Calculated properties

Tl$_{4}$N$_{2}$Br$_{5}$ (space group C2/m, No. 12) by r2SCAN+rVV10 -> CIELAB lightness L* 42, CIELAB a* 5, yellowness (b*) -3, CIELAB chroma C* 5
TiYNO$_{2}$ (space group I2$_{1}$2$_{1}$2$_{1}$, No. 24), V$_{Ti}$[0], 40-atom supercell by r²SCAN -> net spin magnetisation per cell 2 Bohr magnetons, largest single-site spin moment (m$_{max}$) 0.351 Bohr magnetons
BeO (space group P42/mnm), -0.5% biaxial strain in the (001) plane by PET-OMAD-S+D3(BJ) (machine-learned potential) -> lowest Γ-point phonon frequency excluding acoustic modes (imaginary reported as negative) 146.7 cm-1
Al$_{2}$Ni$_{7}$Y$_{3}$ (space group R$\bar{3}$m, No. 166) by r²SCAN -> closest Ni–Al contact distance 2.42 Å, nearest-neighbour spacing d(Ni–Ni) 2.48 Å, closest Y–Ni contact distance 2.91 Å, closest Y–Al contact distance 2.96 Å